First-principles data

crystal & space group & method & unit cell volume (2 atoms) [Å³] & volume per atom [Å³] \\
\hline
boron monophosphide (BP) & P-6m2 & r2SCAN & 20.76 & 10.38 \\